Calculated properties

Compound & Symmetry & Functional & Remark & ΔE_mix vs. Imma Sb and Imma As [meV/atom] \\
\hline
Sb7As & Fmm2, #42 & HSE06+D3(BJ) & doubtful: it includes the strain energy of another functional's geometry & 12.08 \\